First-principles data

- monoclinic CaHg<sub>2</sub>Br<sub>6</sub> (space group C2/c, monoclinic): r2SCAN+rVV10 energy above the hull (EAH) 50 meV atom⁻¹, cohesive energy of the solid 2.48 eV atom⁻¹, volumetric mass density 5.25 g cm⁻³, E<sub>form</sub> (SOC) -1.076 eV atom⁻¹
- NbCu$_{2}$NdRa$_{2}$O$_{8}$ (space group P4/mmm): r2SCAN meta-GGA (remark: 4f levels left out) energy above the hull (EAH) 3 meV atom⁻¹, volumetric mass density 8.03 g cm⁻³, total magnetic moment μ<sub>tot</sub> excluding 4f electrons 0.00 μB per formula unit, E<sub>form</sub> (SOC) -2.521 eV atom⁻¹
- tetragonal Ba<sub>4</sub>PdGa<sub>4</sub> (space group P4<sub>2</sub>/nmc, tetragonal): r2SCAN meta-GGA energy above the hull (EAH) 50 meV atom⁻¹, cohesive energy of the solid 3.13 eV atom⁻¹, volumetric mass density 5.33 g cm⁻³
- SrLaO2I (space group Cmcm): r2SCAN+rVV10 energy above the hull (EAH) 0.0 meV atom⁻¹, cohesive energy of the solid 5.78 eV atom⁻¹, volumetric mass density 5.34 g cm⁻³, E<sub>form</sub> (SOC) -3.107 eV atom⁻¹
- Na2MnPd2O6 (space group C2/m): r2SCAN+U energy above the hull (EAH) 107 meV atom⁻¹, volumetric mass density 5.13 g cm⁻³
- trigonal YBiTeO<sub>6</sub> (space group P-31c, trigonal): r2SCAN meta-GGA energy above the hull (EAH) 94 meV atom⁻¹, cohesive energy of the solid 4.79 eV atom⁻¹, volumetric mass density 6.74 g cm⁻³, E<sub>form</sub> (SOC) -1.864 eV atom⁻¹
- InU3O10 (space group P-1): r2SCAN+U energy above the hull (EAH) 0.0 meV atom⁻¹, volumetric mass density 7.66 g cm⁻³
- Sb2O3 (space group C2/m): r2SCAN+rVV10 energy above the hull (EAH) 65 meV atom⁻¹, cohesive energy of the solid 4.21 eV atom⁻¹, volumetric mass density 5.42 g cm⁻³, E<sub>form</sub> (SOC) -1.370 eV atom⁻¹ [measured: Sb2O3 (cubic, Fd-3m): formation enthalpy = -708.8 kJ/mol (298 K); Sb2O3 (phase not stated): cohesive energy = 4.0547 eV per atom (0 K); Sb2O3 (valentinite, Pccn): density = 5.67 g/cm³ (listed as specific gravity)]
- 3C-SiC: r2SCAN meta-GGA (remark: One structure of this formula that might lie lower, SiC (space group R3m, with 98 atoms in its primitive cell), went uncalculated, so the energy above the hull may be too low) energy above the hull (EAH) 0.0 meV atom⁻¹
- monoclinic C<sub>13</sub>H<sub>8</sub>Br<sub>3</sub>CuN<sub>2</sub>O (space group Pc, monoclinic): r2SCAN+rVV10 energy above the hull (EAH) 287 meV atom⁻¹, cohesive energy of the solid 5.07 eV atom⁻¹, volumetric mass density 2.53 g cm⁻³
- monoclinic AcCoNbO<sub>6</sub> (space group C2, monoclinic): r2SCAN+U energy above the hull (EAH) 99 meV atom⁻¹, volumetric mass density 6.47 g cm⁻³, E<sub>form</sub> (SOC) -2.588 eV atom⁻¹
- monoclinic Na<sub>3</sub>Ag<sub>2</sub>SbO<sub>6</sub> (space group C2/m, monoclinic): r2SCAN meta-GGA energy above the hull (EAH) 35 meV atom⁻¹, cohesive energy of the solid 3.63 eV atom⁻¹, volumetric mass density 5.53 g cm⁻³, E<sub>form</sub> (SOC) -1.244 eV atom⁻¹
- MgSbS2I (space group C2/m): r2SCAN+rVV10 energy above the hull (EAH) 32 meV atom⁻¹, cohesive energy of the solid 3.32 eV atom⁻¹, volumetric mass density 4.45 g cm⁻³, E<sub>form</sub> (SOC) -0.866 eV atom⁻¹
- orthorhombic Sr<sub>2</sub>Nb<sub>2</sub>O<sub>7</sub> (space group Cmcm, orthorhombic): r2SCAN meta-GGA energy above the hull (EAH) 6 meV atom⁻¹, cohesive energy of the solid 6.50 eV atom⁻¹, volumetric mass density 5.10 g cm⁻³ [measured: Sr2Nb2O7 (Cmc21): density = 5.206 g/cm³ (from XRD lattice parameters)]
- monoclinic ordered K<sub>0.5</sub>Na<sub>0.5</sub>YCl<sub>4</sub> (space group P2/m, monoclinic): r2SCAN+rVV10 energy above the hull (EAH) 53 meV atom⁻¹, cohesive energy of the solid 4.29 eV atom⁻¹, volumetric mass density 2.53 g cm⁻³
- hexagonal Eu<sub>3</sub>WO<sub>6</sub>(BO<sub>3</sub>) (space group P6<sub>3</sub>, hexagonal): r2SCAN meta-GGA energy above the hull (EAH) 14 meV atom⁻¹, cohesive energy of the solid 6.25 eV atom⁻¹, volumetric mass density 7.68 g cm⁻³, E<sub>form</sub> (SOC) -2.956 eV atom⁻¹
- triclinic C<sub>13</sub>H<sub>14</sub>N<sub>2</sub> (space group P-1, triclinic): r2SCAN+rVV10 energy above the hull (EAH) 135 meV atom⁻¹, cohesive energy of the solid 4.97 eV atom⁻¹, volumetric mass density 1.26 g cm⁻³
- monoclinic C<sub>16</sub>H<sub>18</sub>N<sub>2</sub>S<sub>2</sub> (space group P2<sub>1</sub>/c, monoclinic): r2SCAN+rVV10 energy above the hull (EAH) 186 meV atom⁻¹, cohesive energy of the solid 4.78 eV atom⁻¹, volumetric mass density 1.35 g cm⁻³
- KUH2Cl8 (space group P-1): r2SCAN+rVV10 energy above the hull (EAH) 19 meV atom⁻¹, cohesive energy of the solid 3.45 eV atom⁻¹, volumetric mass density 2.83 g cm⁻³, E<sub>form</sub> (SOC) -1.618 eV atom⁻¹
- trigonal ordered LiVSe<sub>1.5</sub>S<sub>0.5</sub> (space group P3m1, trigonal): r2SCAN meta-GGA energy above the hull (EAH) 59 meV atom⁻¹, cohesive energy of the solid 4.04 eV atom⁻¹, volumetric mass density 4.67 g cm⁻³
- orthorhombic RbTlHg<sub>2</sub>Se<sub>4</sub> (space group I222, orthorhombic): r2SCAN+rVV10 energy above the hull (EAH) 10 meV atom⁻¹, cohesive energy of the solid 2.46 eV atom⁻¹, volumetric mass density 6.62 g cm⁻³, E<sub>form</sub> (SOC) -0.528 eV atom⁻¹
- Fr3LaCl6 (space group P42/m): r2SCAN+rVV10 energy above the hull (EAH) 8 meV atom⁻¹, volumetric mass density 4.67 g cm⁻³, E<sub>form</sub> (SOC) -2.528 eV atom⁻¹
- Nd(SO4)(OH) (space group P21/c): r2SCAN meta-GGA (remark: 4f levels left out) energy above the hull (EAH) 0.0 meV atom⁻¹, volumetric mass density 4.64 g cm⁻³
- monoclinic Ra<sub>2</sub>VSe<sub>4</sub> (space group P2<sub>1</sub>/m, monoclinic): r2SCAN+rVV10 energy above the hull (EAH) 5 meV atom⁻¹, cohesive energy of the solid 4.42 eV atom⁻¹, volumetric mass density 6.13 g cm⁻³, E<sub>form</sub> (SOC) -1.689 eV atom⁻¹